DFT results

formula  space group  case  method  remark  result
C2FKO4Sn  P21/c  -  r2SCAN+rVV10  -  hole density of states mass 4.6 m_e; effective density of valence states at 300 K 2.5e+20 per cm³; distance to the next valence band 0.16 eV
indium gallium aluminum antimonide (InGaAl2Sb4)  R3m  -  rSCAN  -  hole mass (harmonic mean over directions) 0.107 m_e
LaOS(111) (Cmce) on a BaSi2O5(100) (Pnma) substrate  -  -  r2SCAN+rVV10 with HSE06 band edges  -  valence offset (film less substrate) 3.59 eV; conduction offset (film less substrate) -0.57 eV
La2O3(0001) (P-3m1) on top of 1L-MoTe2  -  -  r2SCAN+rVV10  this method missed its lab check  static permittivity of the film's bulk crystal along the normal 24.9; electronic permittivity of the film's bulk crystal along the normal 4.42
lithium strontium copper oxide (LiSrCuO2)  P2/c  -  r2SCAN + spin-orbit coupling  -  valence spin splitting 0.00 meV; valence spin splitting coefficient α 0.00 eV Å; conduction spin splitting 0.00 meV; conduction spin splitting coefficient α 0.00 eV Å
Na4OIBr  I4mm  -  r²SCAN  -  electron density of states mass 0.32 m_e; effective density of conduction states at 300 K 4.6e+18 per cm³; distance to the next conduction band 1.83 eV; hole mass 6.3 m_e; hole density of states mass 10 m_e; effective density of valence states at 300 K 8.5e+20 per cm³
uranium neptunium oxide (UNpO4)  R-3m  Np-237 Mossbauer data  r²SCAN  -  isomer shift against NpAl2 (Np) -1 mm/s
CuPt-ordered GaAlAs2  R3m  O on As's site, site 3a at 0 0 0.12, in the growth that favours it most  r2SCAN with HSE06 band edges  further charges may be stable  formation energy with Fermi level at valence band top (charge +1) 1.80 eV; formation energy with Fermi level at valence band top (charge 0) 2.94 eV; formation energy with Fermi level at valence band top (charge -1) 4.01 eV
BaTiO3/CaSnO3 on CaSnO3(001)  -  -  a dielectric-dependent hybrid + spin-orbit coupling  this method failed a lab check: barrier for electrons  electron barrier from the first layer into the second 0.712 eV
tungsten molybdenum germanide (WMoGe4)  Cmmm  -  r²SCAN  -  density of states within about 0.2 eV of the Fermi level 0.185 states/eV per atom; Drude plasma energy (mean over directions) 2.383 eV; resistivity times mean free path, ρλ (mean over directions) 53.90 10⁻¹⁶ Ω m²
Y6Ni2Ir intermetallic  Immm  -  r²SCAN  -  absorption of a small sphere in water (400 to 700 nm) 16 μm²/μm³; absorption of a small sphere in water (700 to 1350 nm) 5.3 μm²/μm³
Y5Sn3 on AlN(000-1)  -  -  r²SCAN  -  interface energy 2.23 J/m²
melt-quenched amorphous Sn15Ge12Se73  -  -  r2SCAN+rVV10  a learned potential made the glass; this method failed its lab check; its conductivities tend to be low  Allen-Feldman thermal conductivity (600 K) 0.141 W/(m K)
La3Pd7Ga2  I4/mmm  -  r²SCAN  -  resistivity times mean free path along worst axis 24.7 ×10⁻¹⁶ Ω m²
lutetium yttrium oxide (Lu7YO12)  I212121  at 600 K  r²SCAN  -  lattice thermal conductivity 5.6 W/(m K); isotopically pure lattice thermal conductivity 5.6 W/(m K); lattice thermal conductivity in 100 nm grains 3.5 W/(m K); lattice thermal diffusivity 2.0 mm²/s; isochoric heat capacity 2.79 MJ/(m³ K); heat capacity weighted anharmonic linewidth percent of frequency 3.0
C3Ca3IrN3  P63/m  electrons in the conduction band  r2SCAN + spin-orbit coupling  The undoped crystal's own electrons and holes change the coefficient by 10 μV/K or more up to 10¹⁸ per cm³ at 900 K, and the second set's often at heavier doping and lower temperature too. Those values hang on the gap, and on giving electrons and holes the same relaxation time. r2SCAN usually makes a gap too narrow. HSE06 gives these bands a gap of 1.43 eV  Seebeck coefficient at 600 K (doping 1e+18 per cm³) -552 μV/K; Seebeck coefficient at 600 K (doping 1e+19 per cm³) -356 μV/K; Seebeck coefficient at 600 K (doping 1e+20 per cm³) -171 μV/K; Seebeck coefficient at 600 K (doping 1e+21 per cm³) -50 μV/K
YPt4Al  Cmmm  -  r²SCAN  -  shear modulus 63.5 GPa; Young's modulus 171 GPa; Poisson ratio 0.35; density 14.2 g/cm³; hydrostatic bulk modulus 185 GPa; universal anisotropy index 1.6
Nb2O5  P21212  (001) surface, on: cation  r²SCAN  -  adsorption energy of H2O on a metal or metalloid ion -0.99 eV; adsorption energy of NH3 on a metal or metalloid ion -1.19 eV; adsorption energy of H2O on a metal or metalloid ion less that of NH3 0.20 eV
SrLaPdAg intermetallic  Amm2  -  r²SCAN  -  states at the Fermi level per eV per atom of its element (Sr 4d) 0.61; states at the Fermi level per eV per atom of its element (La 5d) 1.32; states at the Fermi level per eV per atom of its element (La 4f) 0.11; states at the Fermi level per eV per atom of its element (Pd 4d) 0.11; states at the Fermi level per eV per atom of its element (Ag 4d) 0.033
B3Ca4ErO10  Cm  -  r²SCAN  -  formation energy -3.2 eV per atom
barium aluminum hydride (BaAlH5)  Pna21  -  r²SCAN  -  isochoric specific heat at 298 K 0.467 J/(g K)
Al2(CN2)3  R-3c  -  r²SCAN  -  bulk modulus 113 GPa
strontium magnesium silicide (SrMgSi)  Pnma  N incorporated on the Si sublattice  r2SCAN with HSE06 band edges  -  unpaired electrons (charge +1) 0.00; unpaired electrons (charge 0) 1
N2Sc4Te3  Pnma  -  r²SCAN  -  volume 23 Å³ per atom
K3AlTe3  P21/c  -  r2SCAN+rVV10  -  electron density of states mass 1.0 m_e; effective density of conduction states at 300 K 2.7e+19 per cm³; distance to the next conduction band 0.22 eV; hole mass 1.9 m_e; hole density of states mass 3.0 m_e; effective density of valence states at 300 K 1.3e+20 per cm³
SrScPd2Al  I-4m2  -  r²SCAN  -  width of hyperbolic range 0.00 eV; mean interband ε2 from 800 to 2500 nm 26
copper hafnium ruthenium sulfide (Cu2HfRuS5)  I-4  -  r2SCAN+rVV10  -  volume 18 Å³ per atom
V on AlAs(110)  -  -  r2SCAN with HSE06 band edges  this method failed a lab check: a barrier's change between two contacts on one III–V crystal; this method failed a lab check: a barrier's change between two nitrides or other such compounds on Si or Ge  electron barrier 0.52 eV; hole barrier 1.48 eV
C18H12N2O6  P-1  -  r2SCAN+rVV10  -  energy above hull 423 meV/atom; cohesive energy 5.20 eV/atom; density 1.58 g/cm³
GdH3LuO3Sc  Imm2  -  HSE06  -  calculated band gap 4.3 eV
Y4PdAl12 intermetallic  Im-3m  -  r²SCAN  -  absorption of a small sphere in water (400 to 700 nm) 12 μm²/μm³; absorption of a small sphere in water (700 to 1350 nm) 4.4 μm²/μm³
matlockite-type BaClF  P4/nmm  -  vdW-DF-cx  -  longitudinal speed of sound 4.02 km/s; transverse speed of sound 2.13 km/s; Debye temperature 250 K